gold indium bismuth antimonide Au₃InBiSb (Amm2, #38); HSE (remark: doubtful: it includes the strain energy of another functional's geometry); mixing enthalpy with respect to Cmcm Au₃InBi₂ and Cmcm Au₃InSb₂: 1.827 meV per atom